Calculated properties

monoclinic HfO2, O-site C next to Hf-site Ti / DFT (r2SCAN) / binding energy (positive if they attract) (C_O(+4) + Ti_Hf(0) → C_O–Ti_Hf(+4)) 0.73 eV / binding energy (positive if they attract) (C_O(+2) + Ti_Hf(0) → C_O–Ti_Hf(+2)) 1.48 eV / binding energy (positive if they attract) (C_O(-2) + Ti_Hf(0) → C_O–Ti_Hf(-2)) 0.68 eV
hexagonal GaN, Ga-site Ca next to Ga-site In / DFT (r2SCAN) / binding energy (positive if they attract) (Ca_Ga(0) + In_Ga(0) → Ca_Ga–In_Ga(0)) -0.03 eV / binding energy (positive if they attract) (Ca_Ga(-1) + In_Ga(0) → Ca_Ga–In_Ga(-1)) -0.05 eV
m-ZrO2, Zr-site Al next to Zr-site Sr / PBE0 (remark: the host may rearrange around Al_Zr–Sr_Zr(-1); the host may rearrange around Sr_Zr(0)) / binding energy (positive if they attract) (Al_Zr(-1) + Sr_Zr(0) → Al_Zr–Sr_Zr(-1)) 1.65 eV
α-Al2O3 (R-3c, no. 167), Al-site Ga next to Al-site Ti / DFT (r2SCAN) (remark: some electrons of Ga_Al(-2) may be the host's own) / binding energy (positive if they attract) (Ga_Al(-2) + Ti_Al(-1) → Ga_Al–Ti_Al(-3)) -0.41 eV